Simulation summary

Pr₂(HPO₃)₃·H₂O in P2₁/c; r2SCAN shifted to the HSE06 gap (remark: 4f levels left out); direct optical absorption onset E_onset at 1 μm⁻¹ 7.47 eV; theoretical energy difference ΔE (absorption onset minus band gap) 0.04 eV; direct optical absorption onset E_onset at 10 μm⁻¹ 7.94 eV; α_dir(589 nm) 0.00 per μm; photovoltaic efficiency limit of a 0.5 μm film from direct optical transitions 0.0 %
Mg5PtAg4 in P4/mmm; DFT (r2SCAN); L* 88; CIELAB a* (+ red, − green) 2; colour coordinate b* -4; CIELAB chroma C* 4
TlPrMo2O8 in Pbcn; r2SCAN shifted to the HSE06 gap; refractive index for 589 nm light polarised parallel to the a-axis 2.10; refractive index for 589 nm light polarised parallel to the b-axis 2.13; refractive index nc at 589 nm 2.09
BiNi₂InO₆ in R3; r2SCAN+U and HSE06; ε(0) 11.8
CdCr₂Se₃S in Imm2; DFT (r2SCAN); E_above_hull 8 meV/atom; cohesive energy 3.53 eV atom⁻¹; theoretical density 5.30 g/cm^3
monoclinic Cu₂GeS₃ in Cc; DFT (r2SCAN); C46 -12.2 GPa
RbBa2Mn2F11 in I4/mmm; r2SCAN+U; magnitude of e²qQ/h at the Ba site 13.3 MHz; Ba NQR frequency ν_NQR (highest line) 6.64 MHz; EFG tensor eigenvalue Vzz for Mn -9.10 ×10²¹ V/m²; (Vxx − Vyy)/Vzz at the Mn site 0.00; magnitude of e²qQ/h at the Mn site 72.6 MHz; Mn NQR frequency ν_NQR (highest line) 21.8 MHz
Sr₆Ir₅O₁₅ in R32; DFT (r2SCAN); E_above_hull 46 meV/atom; cohesive energy 5.33 eV atom⁻¹; theoretical density 8.04 g/cm^3; DFT+SOC formation energy -1.924 eV atom⁻¹
SrBiO3 in P21/c; DFT (r2SCAN); theoretical density 7.38 g/cm^3; decomposition energy ΔEd (compound minus competing phases) -4 meV/atom; cohesive energy 4.49 eV atom⁻¹
FeSnF₄ in C2/c; r2SCAN+U; theoretical density 4.85 g/cm^3
Y₃Sc₃CoIn₂ in P6̄2m; DFT (r2SCAN); shear modulus of elasticity 31.0 GPa; Young's modulus 79.9 GPa; Poisson coefficient 0.29; theoretical density 5.10 g/cm^3; incompressibility K 63.6 GPa; universal elastic anisotropy (AU) 0.43
Pb₅HfTi₄O₁₅ in Cm; DFT (r2SCAN); EFG tensor eigenvalue Vzz for Hf 15.4 ×10²¹ V/m²; (Vxx − Vyy)/Vzz at the Hf site 0.24; magnitude of e²qQ/h at the Hf site 1253 MHz; Hf NQR frequency ν_NQR (highest line) 267 MHz
Ba₃Sc₄O₉ in R3̄m, self-trapped hole polaron; DFT (r2SCAN); polaron binding energy 0.41 eV; level energy relative to the VBM (E − E_VBM) 1.73 eV; distortion energy E_dist 1.32 eV
AgAuGe₂Se₂S₄ in Cm; r2SCAN+D3(BJ); V/N 23.5 Å³/atom
Hg₂Br₃I in Cm, under 0.5 GPa pressure; DFT (LDA) (remark: doubtful: it relaxed to a cell whose proportions differ from the given one's by over 8%); lowest q = 0 optical phonon frequency ν_opt (minus sign if imaginary) 20.16 1/cm
SrLa2Ta2N6 in I4/mmm, at 600 K; DFT (r2SCAN); median group velocity of heat-carrying phonons along the direction of highest thermal conductivity 2.5 km/s; median relaxation time τ of the heat carriers in the direction of maximum thermal conductivity 2.1 ps
Cs₃CoO₄ in Pnma; r2SCAN+U; EFG tensor eigenvalue Vzz for Co 0.79 ×10²¹ V/m²; (Vxx − Vyy)/Vzz at the Co site 0.26; magnitude of e²qQ/h at the Co site 8.07 MHz; Co NQR frequency ν_NQR (highest line) 1.72 MHz
AuAg4 in I4/mmm, (101) surface, 8.5 Å film; EAM (force field); surface energy γ 1.10 J m⁻²
CuSiF₆ in P1̄; DFT (r2SCAN); saturation magnetisation μ_0M_s 0.13 T
Y₄InS₂ in Cmcm; r2SCAN+rVV10; C44 30.1 GPa; C55 47.0 GPa; C66 72.5 GPa
Co₂Al₂Si in P4̄c2; DFT (r2SCAN); enthalpy of formation -0.30 eV atom⁻¹
C9H16O5S in P21; r2SCAN+rVV10; hole effective mass along b 18 m₀
Li3Eu3Te2O12 in Ia-3d; DFT (r2SCAN); shear modulus of elasticity 71 GPa; Young's modulus 178 GPa
Ti4SnBi in C2/m; DFT (r2SCAN); DOS at the Fermi level (SOC included) 0.58 per eV per atom
SrY₃Co in Pm3̄m; DFT (r2SCAN); L* 77; CIELAB a* (+ red, − green) 7; colour coordinate b* -4; CIELAB chroma C* 7
Rb₂PtHgH₆ in P3̄m1; hybrid DFT (HSE06); theoretical Eg^dir 2.95 eV; theoretical band-gap energy (incl. SOC) 2.81 eV; theoretical minimum direct band gap with spin-orbit coupling 2.86 eV
Ca₃MoO₆ in P2₁/c, 300 K; DFT (r2SCAN); κL 2.3 W m-1 K-1; lattice thermal conductivity without isotope scattering 2.3 W m-1 K-1; phonon thermal conductivity for a grain size of 100 nm 2.0 W m-1 K-1; phononic thermal diffusivity 0.89 mm²/s; heat capacity at constant volume (Cv) 2.56 MJ/(m³ K); specific-heat-weighted anharmonic phonon linewidth in percent of frequency 4.9
Li₂Ba₃Te₂F₄ in I4/mmm, (105) facet; DFT (r2SCAN); surface energy γ 0.39 J m⁻²
Cd₂Ga₃P₃Se₂ in Pca2₁; r2SCAN+rVV10; theoretical density 4.97 g/cm^3; decomposition energy ΔEd (compound minus competing phases) 42 meV/atom; cohesive energy 3.34 eV atom⁻¹
BaSrNi₂Zn₂Ge₄ in C222; DFT (LDA); theoretical Eg 0.00 eV
RbU2Se5 in Immm; r2SCAN+rVV10; nearest-neighbour bond length d(U–Se) 2.73 Å; nearest-neighbour bond length d(Rb–Se) 3.54 Å
Ti3InO in Pm-3m; DFT (r2SCAN); C11 252 GPa; C12 81.4 GPa; C44 81.5 GPa